Calculated properties

We ran r2SCAN on Pd₆Ag₃Sb [P2₁/m, No. 11] and found that its conventional cell volume (Z = 2) is 325.8 Å³ and its volume per atom is 16.29 Å³.
We ran SevenNet-l3i5 (machine-learned potential) on WNb₂Mo₃Co₇ [R3m, No. 160] and found that its unit cell volume (hexagonal axes) is 509.9 Å³, its number of atoms in the cell is 39 and its volume per atom is 13.07 Å³.
We ran r2SCAN on Au2In2BiSb [P-4m2] and found that its cell volume (6 atoms) is 154.5 Å³.
We ran HSE06 on Ca₃W₂P₆ [I4/mmm, No. 139] and found that its unit cell volume (Z = 2) is 493.0 Å³ and its volume per atom is 22.41 Å³.
When LiHf₃Re₂ [Fd3̄m, No. 227] is calculated with r2SCAN, the cell volume V (96 atoms) is 1687 Å³.
We ran r2SCANh on LiBO₂ [R3, No. 146] and found that its unit cell volume (hexagonal axes, Z = 9) is 396.7 Å³.
When Ni2FeO2(BO3) [Pbam] is calculated with r2SCAN+U, the volume of the unit cell is 339.5 Å³ and the number of atoms in the cell is 36.
When Ga₃N₂As [I4̄m2, No. 119] is calculated with PBE, the volume of the unit cell is 181.8 Å³, the number of atoms in the cell is 12 and the volume per atom is 15.15 Å³.
When GdCr₂Si₂ [I4/mmm, No. 139] is calculated with PET-OMat-S (machine-learned potential), the cell volume is 164.5 Å³, the number of formula units Z is 2 and the volume per atom is 16.45 Å³.
When (SeClF5)(SeF6)11 [P1] is calculated with optB86b-vdW, the unit-cell volume (Z = 1) is 1196 Å³.
We ran r2SCAN on Ta₁₂FeOs₃ [I4/mmm, No. 139] and found that its unit cell volume (32 atoms) is 538.7 Å³.
When MoPd₃ [R3̄m, No. 166] is calculated with EAM (force field), the unit cell volume (hexagonal axes) is 185.1 Å³ and the number of atoms in the cell is 12.
When Ca₂GaPN₄ [Pmn2₁, No. 31] is calculated with r2SCAN, the cell volume (16 atoms) is 210.2 Å³.
We ran CHGNet 0.3.0+D3(BJ) (machine-learned potential) on urea (CH₄N₂O) [P4̄2₁m, No. 113] and found that its volume of the conventional unit cell is 141.6 Å³, its number of formula units Z is 2 and its volume per atom is 8.852 Å³.
When chalcopyrite LiGaTe₂ is calculated with PBE0, the cell volume V (Z = 4) is 477.6 Å³.
When CaCuO₂ [I4₁/amd, No. 141] is calculated with r2SCAN+U, the conventional cell volume is 362.6 Å³ and the number of atoms in the cell is 32.
When Mg₂In₂Se₃Te₂ [P3̄m1, No. 164] is calculated with rev-vdW-DF2, the volume of the conventional unit cell is 257.1 Å³ and the number of atoms in the cell is 9.
When RuPtNi₂Al₄ [P4mm, No. 99] is calculated with r2SCAN, the unit cell volume (Z = 1) is 102.5 Å³.
When Si₂GeSn [Ama2, No. 40] is calculated with SevenNet-0 (machine-learned potential), the conventional cell volume is 388.7 Å³, the number of formula units Z is 4 and the volume per atom is 24.30 Å³.
When Eu₂CuO₄ [I4/mmm, No. 139] is calculated with r2SCAN, the cell volume V is 180.2 Å³, the number of formula units Z is 2 and the volume per atom is 12.87 Å³.
We ran PBEsol on Ti₆Fe₅Al [Immm, No. 71] and found that its cell volume is 309.9 Å³ and its number of atoms in the cell is 24.
We ran PBEsol on Mn₅In [Cmmm, No. 65] and found that its conventional cell volume (Z = 2) is 147.8 Å³.
We ran SevenNet-l3i5 (machine-learned potential) on KRb₂Ti₃P₃Br₆ [P6̄2m, No. 189] and found that its unit cell volume (Z = 1) is 453.6 Å³.
When Ca₂Ga(CN₂)₂N [Pmn2₁, No. 31] is calculated with r2SCAN, the unit cell volume is 263.2 Å³ and the number of formula units Z is 2.